Rh5Pt4Zn (Pmmm) was studied in r2SCAN, where its real part of the relative permittivity at 633 nm equals -27 and its imaginary relative permittivity (2nk) at 633 nm equals 26.